DFT results

Formula, Space group, Functional, Result
BiFe2Cl8, C2/m, r2SCAN+U+rVV10 shifted to the HSE06 gap, direct-transition absorption coefficient α(589 nm) 1.7 per μm
Sr24Ta8O43, P1, r2SCAN shifted to the HSE06 gap, direct-transition absorption coefficient α(589 nm) 0.0099 per μm
Ge1 Li1 Ni1 Sc1, F-43m, r2SCAN shifted to the HSE06 gap, direct-transition absorption coefficient α(589 nm) 35 per μm; ideal PCE at 0.5 μm absorber thickness (direct transitions only) 18.8 %
Fr2RbHgF6, Fm-3m, r2SCAN shifted to the HSE06 gap, direct-transition absorption coefficient α(589 nm) 0.00 per μm; ideal PCE at 0.5 μm absorber thickness (direct transitions only) 11.4 %